Zn2CdMg2Se5 (Imm2, No. 44) by PBEsol → conventional cell volume 498.7 Å³, number of formula units Z 2
Ta3Hf2Mo3C8 (P2/m, No. 10) by r2SCAN → volume of the unit cell (Z = 1) 177.5 Å³, volume per atom 11.10 Å³
TaAlRu (Pmma) by SCAN+rVV10 → cell volume (Z = 8) 364.4 Å³
Hf2S3Te (P3m1) by r2SCAN+rVV10 → unit cell volume 146.1 Å³, number of formula units Z 1, volume per atom 24.35 Å³
Cd2AsI (I-42d, No. 122) by PBEsol → unit cell volume 526.4 Å³, number of formula units Z 4
GeHfCl6 (R-3m) by rev-vdW-DF2 → unit cell volume (hexagonal axes) 831.1 Å³, number of atoms in the cell 24
Ga2SbSe4 (I4/m) by r2SCAN → unit cell volume 376.2 Å³, number of formula units Z 2, volume per atom 26.87 Å³
In3ScN4 (P-43m, No. 215) by r2SCAN → conventional cell volume 122.9 Å³, number of formula units Z 1, volume per atom 15.36 Å³
NbTiHf2N4 (R3m, No. 160) by PBEsol → conventional cell volume (hexagonal axes) 255.0 Å³, number of formula units Z 3
yttrium trihydroxide (R-3, No. 148) by r2SCAN → cell volume (hexagonal axes, 84 atoms) 866.0 Å³
Ba4F4ICl3 (I4mm, No. 107) by PBEsol → volume of the conventional unit cell 583.3 Å³, number of formula units Z 2
Sn3SiO8 (Immm, No. 71) by rigid-ion Morse (force field) → unit cell volume 265.4 Å³, number of formula units Z 2